Simulation summary

We ran r2SCAN+rVV10 on glassy Hf-Al-Nb-O (cation ratio Hf:Al:Nb = 76:19:5) (remark: a learned potential made the glass) and found that its mass density ρ_m is 8.27 g cm⁻³. When glassy indium silicon tin oxide (In0.74Si0.18Sn0.08O1.63) is calculated with r2SCAN+rVV10 (remark: a learned potential made the glass), the mass density ρ_m is 6.13 g cm⁻³. When Ag2SeSnTe3Zn [Cm] is calculated with GGA-PBEsol, the crystallographic density D_x is 6.014 g cm⁻³, the avg. NN distance r_NN is 2.592 Å, the length of lattice vector a is 8.611 Å, the b-axis length is 8.731 Å, the c-axis lattice parameter is 7.643 Å and the cell angle beta (conventional cell) is 124.1 degrees. When Be3TeSe2 [P3m1] is calculated with r2SCAN+rVV10, the crystallographic density D_x is 4.60 g cm⁻³, the decomposition energy (negative if stable) is 43 meV/atom and the cohesive energy of the solid is 4.00 eV atom⁻¹. We ran r²SCAN on Si5Sr3Tm2 [P21/m] and found that its crystallographic density D_x is 4.86 g cm⁻³, its decomposition energy (negative if stable) is 110 meV/atom and its electronic density of states at the Fermi level N(E_F) is 0.27 per eV per atom. We ran r²SCAN on melt-quenched amorphous Ta4W4SiC (remark: a learned potential made the glass) and found that its mass density ρ_m is 15.7 g cm⁻³. We ran r2SCAN+rVV10 on glassy IZO (In:Zn = 95:5) (remark: a learned potential made the glass) and found that its mass density ρ_m is 6.80 g cm⁻³. When BaS3Th [Pnma] is calculated with r²SCAN, the crystallographic density D_x is 5.61 g cm⁻³, the decomposition energy (negative if stable) is 20 meV/atom and the cohesive energy of the solid is 5.76 eV atom⁻¹. When BeH6Rb2Sr [Cmc21] is calculated with r²SCAN, the crystallographic density D_x is 2.48 g cm⁻³, the decomposition energy (negative if stable) is 92 meV/atom and the cohesive energy of the solid is 2.47 eV atom⁻¹. We ran r2SCAN+rVV10 on glassy Sb-Se-Ge (33 at.% Se and 17 at.% Ge, balance Sb) (remark: a learned potential made the glass) and found that its dens. is 5.499 g cm⁻³, its E is 27.028 GPa, its mean coordination number is 2.900, its mean bond length ⟨d⟩ is 2.686 Å and its formation energy per atom is -0.027 eV atom⁻¹. When B2CuIr2 [P-3m1] is calculated with r²SCAN, the crystallographic density D_x is 13.90 g cm⁻³, the decomposition energy (negative if stable) is 151 meV/atom, the cohesive energy of the solid is 6.19 eV atom⁻¹ and the electronic density of states at the Fermi level N(E_F) is 0.55 per eV per atom. We ran r2SCAN+rVV10 on iridium triiodide [P-31m] and found that its crystallographic density D_x is 7.043 g cm⁻³, its avg. NN distance r_NN is 2.671 Å, its length of lattice vector a is 6.814 Å, its c-axis lattice parameter is 6.719 Å and its ⟨d_NN⟩ (Ir site, 6-fold coordination) is 2.671 Å. When IrI3 (monoclinic, C2/m) is measured, the density is 7.4 g/cm³.